r2SCAN+rVV10 gives GeW17Se36 [P-6m2] a unit cell volume of 1126 Å³, a number of atoms in the cell of 54 and a volume per atom of 20.86 Å³.